Computed values

Within r²SCAN, the (100) surface of CeSiO4 [I41/amd] (on: anion) is found to have a ΔE_H* (anion site) of -1.29 eV. BeZn5SSe5 [Pm] was studied in HSE, where its calculated Eg (direct) equals 2.759 eV. Cu₂Si [No. 189] was studied in r²SCAN, where its imaginary part of the interband dielectric function at 0.5 eV equals 134, its imaginary part of the interband dielectric function at 0.75 eV equals 75, its imaginary part of the interband dielectric function at 1 eV equals 43, its imaginary part of the interband dielectric function at 1.25 eV equals 32, its imaginary part of the interband dielectric function at 1.5 eV equals 24 and its imaginary part of the interband dielectric function at 2 eV equals 21. The (001) surface plane of Pb₉O₄Br₁₀ [No. 85] (top layer a half layer of Br, then 5 Br) was studied in r²SCAN+rVV10, where its surface energy per unit area equals 0.34 J/m2. In₃MgY₂ [No. 69] was studied in r²SCAN, where its C11 equals 92.6 GPa, its C12 equals 35.7 GPa, its C13 equals 36.7 GPa, its C22 equals 124 GPa, its C23 equals 38.1 GPa and its C33 equals 125 GPa. Within r²SCAN, CaBa₂O₂F₂ [No. 139] is found to have a distance to the convex hull of 96 meV per atom, a cohesion energy of 5.35 eV per atom and a density of 4.85 g/cc. Within r²SCAN, InAuTi [No. 216] is found to have a phonon free energy at 50 K of 27 meV per atom, a phonon free energy at 100 K of 23 meV per atom, a phonon free energy at 200 K of 2 meV per atom, a phonon free energy at 298 K of -30 meV per atom, a phonon free energy at 600 K of -172 meV per atom and a phonon free energy at 1000 K of -419 meV per atom. InTiF6 [P-1] was studied in r²SCAN+U, where its V/N equals 14.1 Å3/atom. F incorporated on the Te sublattice in Cd₇HgTe₈ [No. 216] (Wyck. 16e, frac. coords 0.87 0.87 0.87, defect's lowest-energy growth limit) was studied in r²SCAN+rVV10 with HSE06 band edges, where its E_form (EF at midgap) equals 1.43 eV. indium phosphide (for T = 300 K) was studied in r²SCAN+rVV10, where its heat-carrier mean free path (median) equals 750 nm, its κ-weighted median phonon speed equals 2.5 km/s and its thermal-conductivity-weighted median phonon lifetime equals 320 ps. The (100) surface of Li2GeF6 [P42/mnm] (9.2 Å film) was studied in N12 (remark: doubtful: it includes the strain energy of another functional's geometry), where its surface energy per unit area equals 0.77 J/m2. Within r²SCAN, In5Ga [Cmmm] (remark: elastically unstable) is found to have a C44 of 19.4 GPa, a C55 of 0.5 GPa and a C66 of -0.8 GPa. Within r²SCAN, Ta₃Te₄ [No. 12] is found to have an average partial charge on tantalum by Bader partitioning of 1.05 e and an average partial charge on tellurium by Bader partitioning of -0.79 e. CoCeGe₂ [No. 63] was studied in r²SCAN, where its first-neighbor distance r(Co–Ge) equals 2.30 Å and its first-neighbor distance r(Ce–Ge) equals 3.14 Å. NpCuCsSe₃ [No. 63] was studied in r²SCAN+rVV10, where its average partial charge on cesium by Bader partitioning equals 0.80 e, its average partial charge on copper by Bader partitioning equals 0.35 e, its average partial charge on neptunium by Bader partitioning equals 1.87 e and its average partial charge on selenium by Bader partitioning equals -1.00 e. Ti₅Mg₃Li₂O₃N₅F₂ [No. 123] was studied in r²SCAN, where its ΔEf equals -2.46 eV per atom. Within GGA-PBEsol, Al₅Sb₃As₂ [No. 8] (+1.5% (001) biaxial strain) is found to have a V/N of 26.9 Å3/atom. Cr₅O₉ [No. 2] was studied in r²SCAN+U, where its ΔEf equals -2.17 eV per atom. Within r²SCAN, Zn₂CuRu [No. 225] is found to have a V/N of 12.9 Å3/atom. BiBa₂ [No. 129] was studied in r²SCAN+rVV10, where its DOS effective mass md* of the conduction band equals 0.41 mₑ, its Nc at room temperature equals 6.7e+18 cm^-3, its separation between the lowest conduction band and the next one of the same spin equals 0.00 eV, its hole effective mass equals 1.3 mₑ, its m*_DOS,h equals 4.1 mₑ and its valence band effective density of states Nv at room temperature equals 2.1e+20 cm^-3. Within HSE, Cr₃Li₃SiO₈ [No. 166] is found to have a calculated smallest direct band-gap energy Eg,dir of 5.04 eV. WIn₂BiO₈ [No. 65] was studied in r²SCAN, where its plasma frequency ωp equals 2.87 eV, its rms band velocity at the Fermi level equals 5.84 ×10⁵ m/s, its figure of merit ρ0λ equals 35.8 ×10⁻¹⁶ Ω m², its minimum plasma frequency equals 0.09 eV, its max. plasma freq. equals 3.57 eV and its best-axis ρλ equals 22.4 ×10⁻¹⁶ Ω m². Within r²SCAN, the (001) surface of CuTaO3 [C2/m] (ending in half a plane of Cu over O) is found to have a surface energy per unit area of 0.84 J/m2. Within r²SCAN+U, CoLa₂O₅ [No. 62] is found to have a mean Bader atomic volume of lanthanum of 18.7 Å3, a mean Bader atomic volume of cobalt of 8.7 Å3 and a mean Bader atomic volume of oxygen of 14.6 Å3. Within r²SCAN+rVV10 with HSE06 band edges, F incorporated on the S sublattice in Ac₃Si₂S₈I [No. 15] (8f site at (0.07, 0.15, 0.54), most favorable growth conditions for the defect) is found to have an E_form (EF at midgap) of 0.98 eV. NiMn₃Sn₂P₆O₂₄ [No. 1] was studied in r²SCAN+U, where its DOS effective mass md* of the conduction band equals 12 mₑ, its Nc at room temperature equals 9.9e+20 cm^-3, its separation between the lowest conduction band and the next one of the same spin equals 0.21 eV, its hole effective mass equals 19 mₑ, its m*_DOS,h equals 9.8 mₑ and its valence band effective density of states Nv at room temperature equals 7.7e+20 cm^-3. Within r²SCAN, Rh₆ZrGe₄ [No. 187] is found to have a bare intraband plasma frequency ħω_p of 3.11 eV, a minimum unscreened ħω_p over polarizations of 2.78 eV, a position of the lowest plasmon resonance of 19.97 eV, a solar-weighted absorptance of an optically thick sample of 45 %, a luminous transmittance T_lum for a 10 nm thin film of 21 % and a hyperbolic bandwidth of 0.00 eV. Within r²SCAN with HSE06 band edges, Sn on Te's site in γ-TeO2 [P212121] (remark: further charges may be stable) is found to have an acceptor ionization energy (0/1-) of 2.13 eV, an Ec − ε(0/1-) of 2.11 eV, an ε(1-/2-) − Ev of 2.19 eV and an Ec − ε(1-/2-) of 2.06 eV. C₂₆H₃₁NO₃ [No. 1] was studied in r²SCAN+rVV10, where its 2p-projected electron count per C site in the occupied bands equals 2.8, its C 2p-band center vs. VBM (occupied states) equals -4.40 eV, its 1s-projected electron count per H site in the occupied bands equals 0.7, its H 1s-band center vs. VBM (occupied states) equals -4.90 eV, its 2p-projected electron count per O site in the occupied bands equals 4.5 and its O 2p-band center vs. VBM (occupied states) equals -3.40 eV. Sb2InSe4Cl [C2/m] was studied in GGA-PBEsol, where its calculated bandgap equals 0.94 eV. Within r²SCAN, Al₃La₂Si₄ [No. 64] (remark: metallic, and in good metals electrons carry most of the heat) is found to have a Pugh's ratio B/G of 1.55, a longitudinal wave velocity of 5.79 km/s, a transverse sound velocity of 3.41 km/s, a Debye sound velocity vD of 3.78 km/s, a θD of 416 K and a κph,min of 0.96 W m⁻¹ K⁻¹. Within r²SCAN, AuAg₂RhBa₈ [No. 10] is found to have a plasma frequency ωp of 1.91 eV, an rms band velocity at the Fermi level of 3.22 ×10⁵ m/s, a figure of merit ρ0λ of 45.4 ×10⁻¹⁶ Ω m², a minimum plasma frequency of 1.69 eV, a max. plasma freq. of 2.12 eV and a best-axis ρλ of 37.3 ×10⁻¹⁶ Ω m².